YFeGa (space group C2/m) by r²SCAN => magnitude of e²qQ/h at the Ga site 35.5 MHz, highest nuclear quadrupole resonance frequency of gallium 18.8 MHz
tetragonal ZrSb$_2$ (zirconium diantimonide) (space group I4/mcm, no. 140) by r²SCAN => magnitude of e²qQ/h at the Sb site 257 MHz, highest nuclear quadrupole resonance frequency of antimony 70.0 MHz
orthorhombic InLa$_3$Sb (space group Fmmm, no. 69) by r2SCAN+rVV10 => magnitude of e²qQ/h at the Sb site 67.7 MHz, highest nuclear quadrupole resonance frequency of antimony 20.0 MHz
tetragonal CGe$_2$LaMo$_2$ (space group P4/mmm, no. 123) by r²SCAN => magnitude of e²qQ/h at the Mo site 8.37 MHz, highest nuclear quadrupole resonance frequency of molybdenum 2.34 MHz, Ge-site V$_{zz}$ 5.98 ×10²¹ V/m², asymmetry parameter η of the Ge EFG tensor 0.00, magnitude of e²qQ/h at the Ge site 28.4 MHz, highest nuclear quadrupole resonance frequency of germanium 4.73 MHz
rhombohedral Cl$_2$Cu$_3$H$_6$NiO$_6$ (space group R$\bar{3}$m, no. 166) by r2SCAN+U => magnitude of e²qQ/h at the Cl site 4.40 MHz, highest nuclear quadrupole resonance frequency of chlorine 2.20 MHz
tetragonal Ba$_2$CrHfO$_6$ (space group I4/mmm, no. 139) by r2SCAN+U => magnitude of e²qQ/h at the Cr site 28.9 MHz, highest nuclear quadrupole resonance frequency of chromium 14.5 MHz, Hf-site V$_{zz}$ -8.64 ×10²¹ V/m², asymmetry parameter η of the Hf EFG tensor 0.00, magnitude of e²qQ/h at the Hf site 704 MHz, highest nuclear quadrupole resonance frequency of hafnium 151 MHz
monoclinic CaCsPS$_4$ (space group P2$_1$/m, no. 11) by r2SCAN+rVV10 => magnitude of e²qQ/h at the Ca site 1.61 MHz, highest nuclear quadrupole resonance frequency of calcium 0.317 MHz, P-site V$_{zz}$ -0.22 ×10²¹ V/m², asymmetry parameter η of the P EFG tensor 0.82
Nb5MnRu10B4 (space group P4/m) by r²SCAN => magnitude of e²qQ/h at the B site 0.186 MHz, highest nuclear quadrupole resonance frequency of boron 0.102 MHz
ScNiIn (space group P-62m) by r²SCAN => magnitude of e²qQ/h at the In site 134 MHz, highest nuclear quadrupole resonance frequency of indium 21.8 MHz
La2YMgCo (space group P4/mmm) by r²SCAN => magnitude of e²qQ/h at the Co site 104 MHz, highest nuclear quadrupole resonance frequency of cobalt 22.2 MHz
KIBrF (space group R3m) by r2SCAN+rVV10 => magnitude of e²qQ/h at the I site 3109 MHz, highest nuclear quadrupole resonance frequency of iodine 933 MHz, Br-site V$_{zz}$ 55.8 ×10²¹ V/m², asymmetry parameter η of the Br EFG tensor 0.00, magnitude of e²qQ/h at the Br site 417 MHz, highest nuclear quadrupole resonance frequency of bromine 208 MHz
monoclinic Bi$_2$NiO$_6$Sn (space group P2$_1$/c, no. 14) by r2SCAN+U => magnitude of e²qQ/h at the Ni site 5.54 MHz, highest nuclear quadrupole resonance frequency of nickel 2.80 MHz, Sn-site V$_{zz}$ 1.88 ×10²¹ V/m², asymmetry parameter η of the Sn EFG tensor 0.78